Calculated properties

PBEsol+DMFT run on trigonal Ni6PtPd (#164), m/n superlattice, m = 2, n = 2 finished: linear specific heat coefficient γ = 144.32 mJ/(mol K²)
PBEsol+DMFT run on 1T-NbTe2 (P-3m1), at 2 GPa finished: linear specific heat coefficient γ = 5.502 mJ/(mol K²); vs measured: NbTe2 (C2/m) at ambient pressure: Sommerfeld coefficient = 3 mJ/(mol K²)
PBEsol+DMFT run on TiGaSi (Cmcm), +2.4% biaxial strain in the (001) plane finished: linear specific heat coefficient γ = 4.023 mJ/(mol K²)
PBEsol+DMFT run on IrRh2 (Immm) finished: linear specific heat coefficient γ = 8.691 mJ/(mol K²)
PBEsol+DMFT run on orthorhombic FeMn3Nb4 (#47), -1.6% (010) biaxial strain finished: linear specific heat coefficient γ = 22.944 mJ/(mol K²)
PBEsol+DMFT run on VGeO4 (Cmmm) finished: linear specific heat coefficient γ = 61.14 mJ/(mol K²)
PBEsol+DMFT run on monoclinic SnNiBa (#12) finished: linear specific heat coefficient γ = 5.448 mJ/(mol K²)
PBEsol+DMFT run on tetragonal Al3Ir2Mn (#123) finished: linear specific heat coefficient γ = 42.102 mJ/(mol K²)